Calculations on Rh2RuScB [No. 123] with r²SCAN yield a distance to the convex hull of 86 meV/atom, a cohesive energy of 6.13 eV atom⁻¹, a N(EF) of 0.45 per eV per atom, a bare electronic specific heat coefficient γ of 5.25 mJ/(mol K²) and a ρ_calc of 8.80 g/cc. With r²SCAN, we obtain for GdRh4B4 [P42/nmc] a distance to the convex hull of 25 meV/atom, a cohesive energy of 6.23 eV atom⁻¹, a N(EF) of 0.49 per eV per atom, a bare electronic specific heat coefficient γ of 10.35 mJ/(mol K²) and a ρ_calc of 9.66 g/cc. With r²SCAN, we obtain for RhNiYSi2 [No. 119] a distance to the convex hull of 39 meV/atom, a cohesive energy of 5.70 eV atom⁻¹, a N(EF) of 0.45 per eV per atom, a bare electronic specific heat coefficient γ of 5.35 mJ/(mol K²) and a ρ_calc of 6.55 g/cc. With r²SCAN, we obtain for AlRuTi [No. 63] a distance to the convex hull of 76 meV/atom, a cohesive energy of 5.53 eV atom⁻¹, a N(EF) of 0.58 per eV per atom, a bare electronic specific heat coefficient γ of 4.08 mJ/(mol K²) and a ρ_calc of 6.64 g/cc. Calculations on Al4Ru3Mn [No. 139] with r²SCAN yield a distance to the convex hull of 0.0 meV/atom, a cohesive energy of 5.26 eV atom⁻¹, a N(EF) of 0.28 per eV per atom, a bare electronic specific heat coefficient γ of 5.28 mJ/(mol K²) and a ρ_calc of 7.19 g/cc. Calculations on Mg4Pd2AgAu [R-3m] with r²SCAN yield a distance to the convex hull of 12 meV/atom, a cohesive energy of 3.23 eV atom⁻¹, a N(EF) of 0.33 per eV per atom, a bare electronic specific heat coefficient γ of 6.24 mJ/(mol K²), a ρ_calc of 7.65 g/cc and a ΔEf with SOC of -0.565 eV atom⁻¹. With r²SCAN, we obtain for ZnPdZr [No. 63] a distance to the convex hull of 0.0 meV/atom, a cohesive energy of 4.36 eV atom⁻¹, a N(EF) of 0.58 per eV per atom, a bare electronic specific heat coefficient γ of 4.11 mJ/(mol K²) and a ρ_calc of 8.44 g/cc. With r²SCAN, we obtain for Sn3CoZr5 [No. 193] a distance to the convex hull of 1 meV/atom, a cohesive energy of 5.35 eV atom⁻¹, a N(EF) of 0.73 per eV per atom, a bare electronic specific heat coefficient γ of 15.48 mJ/(mol K²), a ρ_calc of 7.62 g/cc and a ΔEf with SOC of -0.577 eV atom⁻¹. Calculations on Li4Si2H [No. 65] with r²SCAN yield a distance to the convex hull of 0.0 meV/atom, a cohesive energy of 2.88 eV atom⁻¹, a N(EF) of 0.08 per eV per atom, a bare electronic specific heat coefficient γ of 1.33 mJ/(mol K²) and a ρ_calc of 1.55 g/cc. Calculations on Hg2BaNa6 [No. 123] with r²SCAN yield a distance to the convex hull of 19 meV/atom, a cohesive energy of 1.23 eV atom⁻¹, a N(EF) of 0.61 per eV per atom, a bare electronic specific heat coefficient γ of 13.05 mJ/(mol K²), a ρ_calc of 3.65 g/cc and a ΔEf with SOC of -0.200 eV atom⁻¹. With r²SCAN, we obtain for Ru6MnNb5 [No. 71] a distance to the convex hull of 20 meV/atom, a cohesive energy of 6.39 eV atom⁻¹, a N(EF) of 0.59 per eV per atom, a bare electronic specific heat coefficient γ of 16.7 mJ/(mol K²) and a ρ_calc of 10.07 g/cc. With r²SCAN, we obtain for Cu2Pd6Si [No. 136] a distance to the convex hull of 0.0 meV/atom, a cohesive energy of 4.45 eV atom⁻¹, a N(EF) of 0.30 per eV per atom, a bare electronic specific heat coefficient γ of 6.48 mJ/(mol K²) and a ρ_calc of 10.61 g/cc.